compound & space group & theory & remark & result \\
\hline
GdAsTe & Pnma & r²SCAN & - & unit cell volume 311.6 Å³; number of formula units Z 4 \\
Rb2KZrSeClF4 & Imm2 & r²SCAN & - & unit cell volume (Z = 2) 526.0 Å³ \\
magnesium orthosilicate & Fddd & r2SCAN+U & - & unit cell volume (Z = 8) 583.0 Å³ \\
B1 cadmium telluride & - & LDA & - & unit cell volume 208.6 Å³; number of atoms in the cell 8 \\
BaTiO3 & C2/m & HSE & - & unit cell volume (Z = 4) 329.9 Å³ \\
Z phase (TaCrN) & - & GGA-PBEsol & - & unit cell volume 65.27 Å³; number of formula units Z 2 \\
LaPd2Si3 & I4/mmm & r²SCAN & - & unit cell volume 441.6 Å³; number of formula units Z 4; volume per atom 18.40 Å³ \\
Rb3Tl2AgO2S & P-4m2 & MACE-MPA-0 (machine-learned potential) & - & unit cell volume 279.7 Å³; number of formula units Z 1 \\
Sb4Te3SeBr4 & P3m1 & optB86b-vdW & - & unit cell volume (12 atoms) 386.6 Å³ \\
Na2MnO4 & Cmcm & r2SCAN+U+rVV10 & - & unit cell volume 368.5 Å³; number of formula units Z 4; volume per atom 13.16 Å³ \\
TiCrAs & P-62m & GGA-PBEsol & - & unit cell volume 122.7 Å³; number of atoms in the cell 9 \\
PdNiSi2 & Pmn21 & GGA-PBE & - & unit cell volume (Z = 2) 109.7 Å³ \\
PbSiC2 & P3m1 & rSCAN & - & unit cell volume 112.6 Å³; number of formula units Z 2; volume per atom 14.07 Å³ \\
La6IrRhO14 & C2/m & GGA-PBEsol & doubtful & unit cell volume (44 atoms) 620.7 Å³ \\
CsTlBr3 & Pm-3m & GGA-PBEsol & - & unit cell volume (5 atoms) 189.8 Å³ \\
Cu3Ag3Al2 & Pmm2 & HSE & - & unit cell volume 118.6 Å³; number of formula units Z 1 \\